{"compound": "B35 iron germanide(10-11) surface", "system": "10.6 Å film", "method": "HSE12s", "remark": "doubtful", "work function [eV]": 4.70}
{"compound": "P1 Zr3(110) surface", "space_group": "P42/n", "method": "DFT (r2SCAN)", "work function [eV]": 3.09}